Computed values

When ScZnSi (space group P63/mmc) is calculated with r²SCAN, the shortest Zn–Si distance is 2.38 Å, the shortest Sc–Zn distance is 2.78 Å and the shortest Sc–Si distance is 2.86 Å.
When InPtRhMn (space group No. 216) is calculated with RPA@PBEsol (remark: doubtful: it includes the strain energy of another functional's geometry), the formation energy is -0.53 eV per atom.